Calculated properties

AlFeGe₂ (P4/nmm, tetragonal) was studied in DFT-r2SCAN, where its magnetic moment per formula unit equals 0.00 μB.
Within DFT-HSE06, Fe₂BC (Amm2, orthorhombic) (remark: another spin order may be lower) is found to have a total magnetic moment of 6.38 μB/formula unit.
Within r²SCAN+rVV10, MAX-phase GaCr₂N is found to have a magnetic moment of 0.00 μB/formula unit.
Within HSEsol, oldhamite (calcium sulphide) is found to have a net moment of 0.00 μB/formula unit.